Mg2RhAu (Fm-3m), (110) surface, 4.5 Å film by PET-OMAD-S (machine-learned potential) -> surface energy σ 1.12 J/m^2